Within BEEF-vdW, orthorhombic IrMn3Ti2Hf2 (Pmmm) (remark: another spin order may be lower) is found to have a net moment of 1.01 μB/formula unit.
Within WC, rhombohedral Ni2InLaO6 (R3) (remark: another spin order may be lower) is found to have a total magnetic moment of 0.81 μB per formula unit.
RaGdF5 (C2/c) was studied in DFT-r2SCAN, where its magnetic moment equals 7.0 μB per formula unit.
CaMgMo2O8 (C2/m) was studied in DFT-HSE06, where its total magnetic moment per formula unit equals 0.00 μB.
Within DFT-r2SCAN, cubic Sc2N (Fd-3m) is found to have a total spin moment of 0.00 μB/formula unit.
orthorhombic Hf2CeSrO7 (Imma) was studied in DFT-r2SCAN, where its total magnetic moment per formula unit equals 0.00 μB.
trigonal Li5KSe3 (P3m1) was studied in r²SCAN+rVV10, where its total magnetic moment equals 0.00 μB/formula unit.
Within DFT-r2SCAN, CaPtIn2 (Cmcm) is found to have a net moment of 0.00 μB/formula unit.
monoclinic UMg2Tl3S6 (C2/m) was studied in DFT-r2SCAN, where its net magnetic moment equals 0.00 μB per formula unit.
monoclinic GaAuSiF6 (P2_1/c) was studied in DFT-r2SCAN, where its M_tot per f.u. equals 0.00 μB.
Within r²SCAN+rVV10, rhombohedral In2O3 (indium oxide) (R-3m) is found to have a magnetic moment per formula unit of 0.00 μB.
hexagonal MnN (manganese mononitride) (P6_3mc) was studied in WC (remark: other calculations of this phase find no net moment), where its M_tot per f.u. equals 1.24 μB.
Within DFT-PBE, cubic FeSc (Pm-3m) is found to have a total spin moment per formula unit of 0.81 μB.
GeMo2O6 (P42/mnm) was studied in r²SCAN+rVV10, where its total spin moment equals 0.00 μB per formula unit.
Within r²SCAN+U, BaMnO3 (P4mm) is found to have a net magnetic moment of 3.02 μB/formula unit.
tetragonal Ir9FeV2 (P4/mmm) was studied in DFT-r2SCAN (remark: not the ground state), where its net moment equals 3.89 μB/formula unit.
hexagonal cobalt(II) sulfide was studied in DFT-r2SCAN, where its total magnetic moment equals 0.00 μB per formula unit.
Within DFT-r2SCAN, orthorhombic AlTiY2 (Immm) (remark: the magnetic order is undecided) is found to have a magnetic moment of 0.82 μB/formula unit.
Within RPBE, L12 Pt3Co (remark: in its own antiferromagnetic order) is found to have a net magnetic moment of 0.00 μB/formula unit.
cubic AlMn3C (Pm-3m) was studied in DFT-PBEsol (remark: other calculations of this phase find no net moment), where its magnetic moment per formula unit equals 3.75 μB.
orthorhombic La2SeS2 (Pnma) was studied in DFT-PBE, where its magnetic moment equals 0.00 μB/formula unit.
triclinic Fe9F31 (P1) was studied in DFT-HSE06, where its total magnetic moment equals 5.00 μB per formula unit.
Within DFT-PBEsol, trigonal Mn2PbCl6 (P-31m) (remark: other calculations of this phase find no net moment) is found to have a net moment of 10.00 μB/formula unit.
Mg3Au2 (I4/mmm) was studied in DFT-r2SCAN, where its total spin moment equals 0.00 μB/formula unit.
Within DFT-r2SCAN, orthorhombic Zn2Ca2Si3 (Cmcm) is found to have a magnetic moment of 0.00 μB per formula unit.
AuNi4 (Immm) was studied in DFT-PBEsol (remark: another spin order may be lower), where its total magnetic moment equals 2.19 μB/formula unit.
Within r²SCAN+rVV10, orthorhombic NaSb (Cmcm) is found to have a magnetic moment of 0.00 μB per formula unit.
Within r²SCAN+rVV10, trigonal TlHg2Ca4NaC16 (P-3m1) is found to have a M_tot per f.u. of 0.00 μB.
Within HSE06+D3, orthorhombic Ga2TeS (Pmma) is found to have a net magnetic moment of 0.00 μB/formula unit.
Within DFT-HSE06, tetragonal Sn2Mn2U (I4/mmm) (remark: not the ground state) is found to have a magnetic moment of 10.81 μB/formula unit.
Within PBEsol+SOC, Ce2BiO2 (I4/mmm) (remark: other calculations of this phase find no net moment) is found to have a total spin moment of 0.98 μB per formula unit.
Within r²SCAN+rVV10, monoclinic Bi2CaO4 (C2/m) is found to have a total spin moment of 0.00 μB per formula unit.